According to r²SCAN, Zr₂MnS₄ [C2/m, monoclinic] has an energy above hull of 30 meV/atom, a cohesive energy of 5.40 eV/atom, a states at Fermi level of 0.29 per eV per atom, an unenhanced Sommerfeld coefficient of 4.83 mJ/(mol K²) and a density of 4.41 g/cm³.
At the PBEsol+DMFT level, CoRu₃Hf₄ [Pmmm, orthorhombic] (at the lattice parameters of Hf₄Fe₃Co) shows an electronic heat capacity coefficient γ of 13.176 mJ/(mol K²).
According to r2SCAN+rVV10, Ag₂CaSiTe₄ [I222, orthorhombic] has an energy above hull of 70 meV/atom, a cohesive energy of 3.40 eV/atom, a states at Fermi level of 0.03 per eV per atom, an unenhanced Sommerfeld coefficient of 0.56 mJ/(mol K²), a density of 5.62 g/cm³ and a formation energy with spin-orbit coupling of -0.467 eV/atom.
According to PBEsol+DMFT, HfTiGe [P4/nmm] (+3% biaxial strain in the (110) plane, other dimensions held) has an electronic heat capacity coefficient γ of 7.434 mJ/(mol K²).
At the r²SCAN level, PtDyP [P-6m2, hexagonal] (remark: 4f levels left out) shows an energy above hull of 0.0 meV/atom, a states at Fermi level of 0.36 per eV per atom, an unenhanced Sommerfeld coefficient of 2.55 mJ/(mol K²), a density of 11.4 g/cm³ and a formation energy with spin-orbit coupling of -1.508 eV/atom.
According to PBEsol+DMFT, FeCo₂ [I4/mcm, tetragonal] has an electronic heat capacity coefficient γ of 72.51 mJ/(mol K²).
According to r²SCAN, arsenopyrite-type RuSbS has a volume at 300 K of 18.64 Å³/atom, a density at 300 K of 7.57 g/cm³, a static bulk modulus of 143 GPa, a bulk modulus at 0 K of 140 GPa, a bulk modulus at 300 K of 138 GPa and a heat capacity at constant pressure at 300 K of 67.5 J/(mol K). In the lab, it shows a density of 7.76 g/cm³ (arsenopyrite type, 298 K, X-ray density).
According to r²SCAN, K₂Sn(OH)₆ (potassium stannate trihydrate) [R-3, rhombohedral] has a vibrational entropy (50 K) of 21 J/(mol K), a vibrational entropy (100 K) of 72 J/(mol K), a vibrational entropy (200 K) of 168 J/(mol K), a vibrational entropy (298 K) of 246 J/(mol K), a vibrational entropy (600 K) of 424 J/(mol K) and a vibrational entropy (1000 K) of 578 J/(mol K).
At the PBEsol+DMFT level, IrCo₇ [P-6m2, hexagonal] shows an electronic heat capacity coefficient γ of 100.48 mJ/(mol K²).
At the r²SCAN level, Ga₂Gd₃ [I4/mcm, tetragonal] shows an energy above hull of 14 meV/atom, a cohesive energy of 4.12 eV/atom, a states at Fermi level of 0.47 per eV per atom, an unenhanced Sommerfeld coefficient of 5.50 mJ/(mol K²) and a density of 7.84 g/cm³.
At the r²SCAN level, Cu6InSn [Pmm2] shows an energy above hull of 26 meV/atom, a cohesive energy of 3.62 eV/atom, a states at Fermi level of 0.27 per eV per atom, an unenhanced Sommerfeld coefficient of 5.12 mJ/(mol K²), a density of 9.17 g/cm³ and a formation energy with spin-orbit coupling of 0.010 eV/atom.
At the r2SCAN+rVV10, harmonic level, CaSO₄ (calcium sulfate) [I-42m, tetragonal] shows a ratio of the lowest phonon gap's upper edge to its lower (1 if there is no gap) by r2SCAN of 1.23, a zero-point energy by r2SCAN of 91.6 meV per atom and a vibrational entropy at 298 K by r2SCAN with dispersion forces of 103.8 J/(mol K). When CaSO4 (anhydrite, Cmcm) is measured, the standard entropy is 106.5 J/(mol K) (298 K).
According to r2SCAN+rVV10, Sn₃CaSe₄ [Cmmm, orthorhombic] has an energy above hull of 58 meV/atom, a cohesive energy of 3.81 eV/atom, a states at Fermi level of 0.003 per eV per atom, an unenhanced Sommerfeld coefficient of 0.064 mJ/(mol K²), a density of 5.51 g/cm³ and a formation energy with spin-orbit coupling of -0.876 eV/atom.
According to r²SCAN, RhPdZnIn [F-43m] has an energy above hull of 36 meV/atom, a cohesive energy of 3.87 eV/atom, a states at Fermi level of 0.53 per eV per atom, an unenhanced Sommerfeld coefficient of 5.04 mJ/(mol K²) and a density of 10.57 g/cm³.
According to r²SCAN, Zn₃Cu [Pmmn, orthorhombic] has an energy above hull of 3 meV/atom, a cohesive energy of 2.16 eV/atom, a states at Fermi level of 0.21 per eV per atom, an unenhanced Sommerfeld coefficient of 1.96 mJ/(mol K²) and a density of 8.21 g/cm³.
At the r²SCAN level, GaCuNiZr [F-43m, cubic] shows an energy above hull of 64 meV/atom, a cohesive energy of 4.72 eV/atom, a states at Fermi level of 0.36 per eV per atom, an unenhanced Sommerfeld coefficient of 3.36 mJ/(mol K²) and a density of 8.22 g/cm³.